Crystal  Space group  System  Functional  Scalar surface stress ½ Tr f (positive if tensile) [N/m]
Ni3Ge  I4/mmm  (101) surface, ending in half a plane of Ge over Ni  r2SCAN  2.1